First-principles data

Crystal; Space group; System; Functional; Lowest zone-center optical phonon frequency (negative if imaginary) [cm⁻¹]
ZnPt3CaSr; R3m, No. 160; at 20 GPa; DFT-PBEsol; 83.02